Computed values

[r2SCAN] Sc2MnNiGa4 (space group Amm2, no. 38): ΔE_hull = 58 meV/atom, atomization energy per atom = 3.97 eV atom⁻¹, N(E_F) = 0.31 per eV per atom, γ_bare = 5.92 mJ/(mol K²), crystallographic density D_x = 6.23 g/cm3
[r2SCAN] MgNbZnIn (space group Pmmm, no. 47): ΔE_hull = 71 meV/atom, atomization energy per atom = 3.10 eV atom⁻¹, N(E_F) = 0.30 per eV per atom, γ_bare = 2.80 mJ/(mol K²), crystallographic density D_x = 6.88 g/cm3
[PBEsol+DMFT] MnB4 (space group Immm): electronic heat capacity coefficient = 10.545 mJ/(mol K²)
[r2SCAN+DMFT at 600 K with a fixed double counting] MnAl3 (space group P4_2/mnm, no. 136), double counting: fixed, bands: r2scan, kelvin: 600: relative DMFT spectral weight of the magnetic ions at the poorer gap edge (taken as 0 for no gap or a gap set by a wide band) = 0.00 %, electronic heat capacity coefficient by DMFT = 15.64 mJ/(mol K²)